{"formula": "Ag2CuF7Fe", "sg": "#15", "xc": "r2SCAN+U", "hull distance [meV per atom]": 7, "ρ [g/cm3]": 5.29}
{"formula": "AgCrMo2O8", "sg": "#164", "xc": "r2SCAN+U", "hull distance [meV per atom]": 27, "ρ [g/cm3]": 4.54}
{"formula": "ordered LiSr0.5Ca0.5I3", "sg": "#146", "xc": "r2SCAN+rVV10", "hull distance [meV per atom]": 28, "cohesive energy [eV per atom]": 3.27, "ρ [g/cm3]": 4.12, "ΔHf (incl. SOC) [eV per atom]": -1.639}
{"formula": "VO2F (vanadium dioxide fluoride)", "sg": "#144", "xc": "r2SCAN", "hull distance [meV per atom]": 16, "cohesive energy [eV per atom]": 5.43, "ρ [g/cm3]": 3.46}
{"formula": "C11H8BrN3O3", "sg": "P21", "xc": "r2SCAN+rVV10", "hull distance [meV per atom]": 414, "cohesive energy [eV per atom]": 4.99, "ρ [g/cm3]": 1.85}
{"formula": "HgNiF6", "sg": "R-3", "xc": "r2SCAN+U", "hull distance [meV per atom]": 0.0, "ρ [g/cm3]": 6.16, "ΔHf (incl. SOC) [eV per atom]": -1.601}
{"formula": "O12P4RbY", "sg": "#14", "xc": "r2SCAN", "hull distance [meV per atom]": 0.0, "cohesive energy [eV per atom]": 5.59, "ρ [g/cm3]": 3.38}
{"formula": "CoHO5PZn", "sg": "#2", "xc": "r2SCAN+U", "hull distance [meV per atom]": 0.0, "ρ [g/cm3]": 3.70}
{"formula": "Cu2O4Zn", "sg": "#57", "xc": "r2SCAN", "hull distance [meV per atom]": 68, "cohesive energy [eV per atom]": 3.81, "ρ [g/cm3]": 6.26}
{"formula": "C11H13Cl2N3OPt", "sg": "#2", "xc": "r2SCAN+rVV10", "hull distance [meV per atom]": 233, "cohesive energy [eV per atom]": 4.75, "ρ [g/cm3]": 2.36, "ΔHf (incl. SOC) [eV per atom]": -0.191}
{"formula": "C8H22MnSi2", "sg": "P-1", "xc": "r2SCAN+rVV10", "hull distance [meV per atom]": 85, "cohesive energy [eV per atom]": 4.00, "ρ [g/cm3]": 1.33}
{"formula": "C13H14BClN4O4", "sg": "#2", "xc": "r2SCAN+rVV10", "hull distance [meV per atom]": 224, "cohesive energy [eV per atom]": 5.00, "ρ [g/cm3]": 1.56}
{"formula": "VPO4 (vanadium(III) orthophosphate)", "sg": "#62", "xc": "r2SCAN+U", "hull distance [meV per atom]": 7, "ρ [g/cm3]": 3.67}
{"formula": "BaMnO4Y", "sg": "#62", "xc": "r2SCAN+U", "hull distance [meV per atom]": 0.0, "ρ [g/cm3]": 5.97}
{"formula": "LiNiPaS3", "sg": "#11", "xc": "r2SCAN", "hull distance [meV per atom]": 35, "cohesive energy [eV per atom]": 5.01, "ρ [g/cm3]": 5.99, "ΔHf (incl. SOC) [eV per atom]": -1.439}
{"formula": "Cs3La2TbTe6", "sg": "#12", "xc": "r2SCAN+rVV10", "remark": "4f levels left out", "hull distance [meV per atom]": 4, "ρ [g/cm3]": 5.33, "ΔHf (incl. SOC) [eV per atom]": -1.713}
{"formula": "Na4ThSe4", "sg": "C2/m", "xc": "r2SCAN+rVV10", "hull distance [meV per atom]": 54, "cohesive energy [eV per atom]": 3.95, "ρ [g/cm3]": 3.99, "ΔHf (incl. SOC) [eV per atom]": -1.536}
{"formula": "KCoCrSe3", "sg": "P21/m", "xc": "r2SCAN", "hull distance [meV per atom]": 4, "cohesive energy [eV per atom]": 3.63, "ρ [g/cm3]": 4.43}
{"formula": "Sr2(O2)Br3", "sg": "C2/m", "xc": "r2SCAN+rVV10", "hull distance [meV per atom]": 55, "cohesive energy [eV per atom]": 4.00, "ρ [g/cm3]": 4.00}
{"formula": "F2LaNdS2", "sg": "#99", "xc": "r2SCAN", "remark": "4f levels left out", "hull distance [meV per atom]": 6, "ρ [g/cm3]": 5.75}
{"formula": "B2O6SrTh", "sg": "#148", "xc": "r2SCAN", "hull distance [meV per atom]": 56, "cohesive energy [eV per atom]": 6.96, "ρ [g/cm3]": 5.24, "ΔHf (incl. SOC) [eV per atom]": -3.250}
{"formula": "BaPtS6", "sg": "P-1", "xc": "r2SCAN+rVV10", "hull distance [meV per atom]": 171, "cohesive energy [eV per atom]": 4.01, "ρ [g/cm3]": 3.74, "ΔHf (incl. SOC) [eV per atom]": -0.648}
{"formula": "O7S3Si2Tm4", "sg": "#141", "xc": "r2SCAN", "remark": "4f levels left out", "hull distance [meV per atom]": 16, "ρ [g/cm3]": 7.01, "lab value": "density 6.942 g/cm³ (calculated from X-ray cell)"}
{"formula": "CsH2NaPd", "sg": "#107", "xc": "r2SCAN", "hull distance [meV per atom]": 81, "cohesive energy [eV per atom]": 2.34, "ρ [g/cm3]": 3.90}